Calculated properties

| compound | symmetry | method | result |
|---|---|---|---|
| KTe$_{2}$Tm | R$\bar{3}$m | r2SCAN+rVV10 | conventional cell volume (hexagonal axes, Z = 3) 408.5 Å³ |
| Hf$_{2}$N$_{6}$Ti$_{3}$Zr | C2/m | r2SCAN+rVV10 | unit-cell volume (Z = 2) 254.4 Å³ |
| CuAu-ordered AsGa$_{2}$P | P$\bar{4}$m2 | AM05 | volume of the unit cell (4 atoms) 85.68 Å³; volume per atom 21.42 Å³ |
| Ba2Pt4AgGe3 | P-4m2 | r²SCAN | cell volume (Z = 1) 212.6 Å³ |
| AgGa$_{2}$HgLa | F222 | MACE-MPA-0 (machine-learned potential) | conventional cell volume 446.0 Å³; number of atoms in the cell 20; volume per atom 22.30 Å³ |
| BiCl$_{8}$Sb | P2$_{1}$/c | rev-vdW-DF2 | unit-cell volume 1186 Å³; number of formula units Z 4 |
| Al$_{6}$In$_{17}$LuO$_{36}$ | P1 | r²SCAN | conventional cell volume (60 atoms) 714.0 Å³ |
| Sr2Cu2ZnO2Se2 | I4/mmm | rMS-RPBEl | volume of the conventional unit cell (18 atoms) 312.1 Å³; volume per atom 17.34 Å³ |
| HoNaO$_{4}$Si | Pnma | r²SCAN | unit cell volume 362.3 Å³; number of formula units Z 4; volume per atom 12.94 Å³ |
| AuPdTa$_{2}$ | Pmmm | GGA-PBE | cell volume (4 atoms) 67.82 Å³ |
| Sr4Mn4O11 | Cmmm | r2SCAN+U | unit cell volume (38 atoms) 455.2 Å³ |
| Hf3N | R-3c | r²SCAN | unit-cell volume (hexagonal axes, 24 atoms) 416.2 Å³ |